Calculated properties

* PuTh2Ca3As6 (C2/m): r2SCAN+rVV10 electron density of states mass 8.7 m_e, effective density of conduction states at 300 K 6.5e+20 per cm³, distance to the next conduction band of its spin 0.03 eV, hole mass 1.0 m_e, hole density of states mass 1.1 m_e, effective density of valence states at 300 K 2.8e+19 per cm³
* Ni12SnGe3 (P4/mmm): r2SCAN plasma frequency 1.84 eV, rms Fermi velocity 1.90 ×10⁵ m/s, resistivity times mean free path 33.3 ×10⁻¹⁶ Ω m², lowest plasma frequency 1.62 eV, highest plasma frequency 1.94 eV, resistivity times mean free path along best axis 28.2 ×10⁻¹⁶ Ω m²
* GaIrMnTi (I-4m2): r2SCAN sizes of spin moments (with spin-orbit coupling, Mn) 3.70 μB
* PaSmSe4 (C2/m): r2SCAN+rVV10 (remark: 4f levels left out) energy above hull 47 meV/atom, density 6.25 g/cm³
* AgCo6Sc12 (Im-3): r2SCAN nearest neighbours (Co–Co) 2.14 Å, nearest neighbours (Sc–Co) 2.46 Å, nearest neighbours (Sc–Ag) 3.18 Å
* Y3Ru3Zn8 (Immm): r2SCAN nearest neighbours (Zn–Zn) 2.49 Å, nearest neighbours (Ru–Zn) 2.56 Å, nearest neighbours (Y–Ru) 2.94 Å, nearest neighbours (Y–Zn) 3.01 Å
* Sc5SeS5 (C2/m), neutral vacant selenium site, Se-rich conditions: r2SCAN unrelaxed formation energy 3.97 eV, change of net moment 0.0 μB
* CoSi2 on InAlAs2(001): r2SCAN with HSE06 band edges (remark: this method failed a lab check: a barrier's change between two contacts on one III–V crystal; this method failed a lab check: a barrier's change between two nitrides or other such compounds on Si or Ge) electron barrier 0.563 eV, hole barrier 0.797 eV
* ordered Hf0.5Ti0.5Pd2 (C2/m): r2SCAN volume 16.0 Å³ per atom
* (101)-oriented MnCaSb2 surface (P4/nmm): r2SCAN surface energy 0.62 J/m²
* ZnAgPS4 (I-4), p-type conduction: r2SCAN + SOC Seebeck coefficient at 900 K (doping 1e+18 per cm³) 788 μV/K, Seebeck coefficient at 900 K (doping 1e+19 per cm³) 590 μV/K, Seebeck coefficient at 900 K (doping 1e+20 per cm³) 392 μV/K, Seebeck coefficient at 900 K (doping 1e+21 per cm³) 204 μV/K
* Li3BO3 (P21/c): r2SCAN+rVV10 density 2.22 g/cm³, energy above competing phases -74 meV/atom, cohesive energy 5.26 eV/atom
* GaF3 (Cmcm): r2SCAN distance to the next valence band 0.01 eV
* SnZnTeO6 (P321): HSE06 calculated band gap 3.42 eV
* K3Np2PuSe6 (C2/m): r2SCAN+rVV10 net magnetic moment 1.08 μB per atom
* (001)-oriented PdMg4La surface (Pmma), terminated by La over 2 Mg: r2SCAN surface energy 0.96 J/m²
* RuNiLa (Imma): r2SCAN states at the Fermi level 0.69 per eV per atom
* Au5AgSc6 (Cmmm): r2SCAN wavelength (dip in reflectance) 510 nm, reflectance (dip in reflectance) 25 %
* TiHf2N (Immm): r2SCAN rms displacement along one axis at 0 K (Hf) 0.029 Å, rms displacement along one axis at 0 K (Ti) 0.041 Å, rms displacement along one axis at 0 K (N) 0.050 Å
* V5O12 (C2): r2SCAN+U shifted to the HSE06 gap calculated onset above band gap 0.03 eV, onset of direct absorption at 10 per μm 2.12 eV, efficiency of an ideal solar cell 0.5 μm thick by direct absorption 20.1 %
* AlIn2La3 (P-3m1): r2SCAN absorption of a small sphere in water (400 to 700 nm) 17 μm²/μm³, absorption of a small sphere in water (700 to 1350 nm) 3.6 μm²/μm³
* 1L-WSSe (Se side down) contacted by Fe(110): r2SCAN+rVV10 unrelaxed work of separation 1.166 J/m², spacing 2.365 Å, work function of the contact 5.061 eV, change of vacuum level on adding the sheet -0.156 eV
* Zr3Fe4As4 (Pm): r2SCAN mean Bader basin volume (Zr) 14.3 Å³, mean Bader basin volume (Fe) 13.4 Å³, mean Bader basin volume (As) 22.4 Å³
* Rh4Ni2Hf2C (I4/mmm): r2SCAN volume 13.4 Å³ per atom
* Rh4SnAs3 (Imm2): r2SCAN plasma frequency 3.14 eV, rms Fermi velocity 4.13 ×10⁵ m/s, resistivity times mean free path 23.2 ×10⁻¹⁶ Ω m², lowest plasma frequency 2.88 eV, highest plasma frequency 3.50 eV, resistivity times mean free path along best axis 19.0 ×10⁻¹⁶ Ω m²
* C20H34N4O8 (P-1): r2SCAN+rVV10 electrons per atom (filled shells, C 2p) 2.8, band centre from the valence band top (filled shells, C 2p) -4.59 eV, electrons per atom (filled shells, H 1s) 0.6, band centre from the valence band top (filled shells, H 1s) -5.42 eV, electrons per atom (filled shells, O 2p) 4.8, band centre from the valence band top (filled shells, O 2p) -2.55 eV
* La2MnCoSi6 (Amm2): MACE-MPA-0 (machine-learned potential) (remark: without LO-TO splitting) highest zone-center phonon frequency 336 cm⁻¹
* Mn2ZnGeO6 (R3), for T = 300 K: r2SCAN+U lattice thermal conductivity 6.6 W/(m K), isotopically pure lattice thermal conductivity 6.7 W/(m K), lattice thermal conductivity in 100 nm grains 4.2 W/(m K), lattice thermal diffusivity 2.2 mm²/s, isochoric heat capacity 3.07 MJ/(m³ K), heat capacity weighted anharmonic linewidth percent of frequency 1.8
* LiTlPaTe3 (P21/m): r2SCAN+rVV10 shifted to the HSE06 gap calculated onset above band gap 0.30 eV, onset of direct absorption at 10 per μm 3.54 eV, direct absorption at 589 nm 0.00 per μm, efficiency of an ideal solar cell 0.5 μm thick by direct absorption 12.3 %
* D022 Ni3V, -0.8% strain applied along the [001] axis: CHGNet 0.3.0 (machine-learned potential) lowest optical phonon at the zone centre (negative if imaginary) 126.6 cm⁻¹
* MoWNbS6 (Cm): optB88-vdW (remark: doubtful: it includes the strain energy of another functional's geometry) energy of mixing from W2MoS6 and Nb2MoS6 in the Cm structure -0.035 meV/atom
* ScSi2NbO8 (I-4), neutral fluorine at an interstitial site, 48-atom simulation cell: AM05 calculated widest gap near the Fermi level 1.924 eV, calculated gap between filled and empty levels 0.402 eV